Simulation summary

With r2SCAN, we obtain for Ba2AuGe [P2_1/m, No. 11] a unit cell volume (Z = 2) of 270.5 Å³. With PBEsol, we obtain for fluorite-type cobalt disilicide a unit cell volume (Z = 4) of 151.1 Å³.